Computed values

When K2PdS2 [Cmc21, #36] is calculated with DFT (PBEsol) (remark: doubtful), the orientationally averaged effective hole mass (harmonic average) is 1.453 m₀.

When MnGeBr4 [C2/m, #12] is calculated with rVV10 (remark: doubtful), the orientationally averaged effective hole mass (harmonic average) is 0.953 m₀.

We ran DFT (PBEsol) on ST12 Ge ((001) in-plane biaxial strain of +1%) (remark: doubtful: the gap is so narrow that the bands may be inverted) and found that its orientationally averaged effective hole mass (harmonic average) is 0.224 m₀. Experimentally, unstrained Ge (Fd-3m) has a hole mass of 0.3 m_e (density-of-states).

We ran MS2 on beta-Sn3N4 (remark: doubtful) and found that its orientationally averaged effective hole mass (harmonic average) is 2.376 m₀.

When CS2 [P42/mnm, #136] is calculated with GLLB-SC (remark: doubtful), the orientationally averaged effective hole mass (harmonic average) is 1.068 m₀.

We ran DFT (PBEsol) on BaSr2O3 [P-3m1, #164] (remark: doubtful) and found that its orientationally averaged effective hole mass (harmonic average) is 1.077 m₀.

When GaAl2BN4 [P3m1] is calculated with DFT (PBEsol), the orientationally averaged effective hole mass (harmonic average) is 0.770 m₀, the arithmetic mean of the Voigt and Reuss shear moduli is 92.51 GPa, the E_Hill is 243.1 GPa, the C11 is 325.0 GPa and the C12 is 197.2 GPa.

When ordered Rb0.5K0.5HCl2 [I422, #97] is calculated with r2SCAN meta-GGA (remark: doubtful), the orientationally averaged effective hole mass (harmonic average) is 1.507 m₀.

We ran HSE06 hybrid DFT on Si2H7NS [Cc] (+0.75% biaxial strain in the (001) plane) (remark: doubtful) and found that its orientationally averaged effective hole mass (harmonic average) is 1.736 m₀.

We ran r2SCAN meta-GGA on Rb2GeBr2I2 [I4/mmm] (-2% biaxial strain in the (001) plane) and found that its orientationally averaged effective hole mass (harmonic average) is 0.133 m₀, its energy relative to the unstrained structure is 4.972 meV per atom and its mean in-plane stress (negative in compression) is -1.028 GPa.

We ran EV93 on SrCaTiO4 [Cmcm, #63] (remark: doubtful) and found that its orientationally averaged effective hole mass (harmonic average) is 1.516 m₀.

When Sr3STe2 [I4/mmm, #139] is calculated with r2SCAN meta-GGA, the orientationally averaged effective hole mass (harmonic average) is 0.398 m₀.

When BaCuBiS3 [P21/m, #11] is calculated with r2SCAN meta-GGA (remark: doubtful), the orientationally averaged effective hole mass (harmonic average) is 1.629 m₀.

We ran mBEEF on Cd7Se3Te4 [R3m, #160] and found that its orientationally averaged effective hole mass (harmonic average) is 0.280 m₀.

When ordered Cs0.75Rb0.25Br0.75I0.25 [Amm2, #38] is calculated with r2SCAN meta-GGA (remark: doubtful), the orientationally averaged effective hole mass (harmonic average) is 2.231 m₀.

When LaYAl2O6 [P4/mmm, #123] (superlattice, 1/1 stacking) is calculated with rSCAN (remark: doubtful), the orientationally averaged effective hole mass (harmonic average) is 0.865 m₀.